[r²SCAN+rVV10] indium monotelluride (InTe) [P63/mmc]: shortest In–Te bond length = 3.11 Å
[HSE06] zinc-blende InP [F-43m], O on P's site next to a vacancy of P (remark: the host may rearrange around O_P–v_P(+2)): defect magnetic moment μ in the q = +2 state = 0 μ_B
[r²SCAN with HSE06 band edges] magnesium selenate (MgSeO4) [Cmcm], Vac_Mg defect: number of unpaired electrons in the +2 charge state = 2, number of unpaired electrons in the 0 charge state = 2, number of unpaired electrons in the -1 charge state = 1, number of unpaired electrons in the -2 charge state = 0.00
[r²SCAN] FePd14Zn [Amm2]: net magnetization = 0.46 Bohr magnetons per atom
[r²SCAN] SrLa2WO7 [P21/c], Vac_Sr^{0} defect, Sr-rich: formation energy before relaxation = 10.13 eV, ΔM_tot = 2 μ_B
[r²SCAN+rVV10] C16H28N2O10PtS4 [P-1]: calculated minimum direct band gap with spin-orbit coupling = 1.27 eV
[sX-LDA] aluminum monosulfide (AlS) [P63/mmc]: lowest Γ-point phonon frequency excluding acoustic modes (imaginary reported as negative) = 23.50 cm-1
[r²SCAN with spin–orbit coupling] tetragonal potassium azide, mobile electrons: maximum PF/τ at 300 K with a Seebeck coefficient of at least 100 μV/K in magnitude = 5.6 ×10¹⁰ W/(m K² s)